When MnCrVSe4 in Cm is calculated with r2SCAN, the one-dimensional r.m.s. amplitude of vibration of manganese atoms at 0 K is 0.048 Å, the one-dimensional r.m.s. amplitude of vibration of chromium atoms at 0 K is 0.044 Å, the one-dimensional r.m.s. amplitude of vibration of vanadium atoms at 0 K is 0.046 Å and the one-dimensional r.m.s. amplitude of vibration of selenium atoms at 0 K is 0.042 Å.

When RhTaO4 in I4_1md is calculated with r2SCAN, the one-dimensional r.m.s. amplitude of vibration of rhodium atoms at 0 K is 0.029 Å, the one-dimensional r.m.s. amplitude of vibration of tantalum atoms at 0 K is 0.028 Å and the one-dimensional r.m.s. amplitude of vibration of oxygen atoms at 0 K is 0.052 Å.